Calculated properties

crystal & space group & functional & formation energy relative to the convex hull [meV atom⁻¹] & atomisation energy per atom [eV per atom] & ρ [g/cm^3] & ΔH$_{f}$ (incl. SOC) [eV per atom] \\
\hline
AgOsF$_{6}$ & R$\bar{3}$ & r2SCAN & 0.0 & 3.89 & 5.63 & -1.858 \\